Simulation summary

Na₃CuO₂ (space group P4₂/mnm) | r2SCAN | cell volume: 398.9 Å³ | number of formula units Z: 4 | volume per atom: 16.62 Å³
Rb₂CdGe (space group Cmcm) | r2SCAN | conventional cell volume (16 atoms): 597.9 Å³ | volume per atom: 37.37 Å³